## MnTi (Pm3̄m)
r2SCAN+DMFT at 600 K with a fixed double counting results
paramagnetic gap from the DMFT optics calculation: 0.0 eV
DMFT reflectance at 5000 nm: 95 %
solar absorptance αs of a planar surface (DMFT): 39.4 %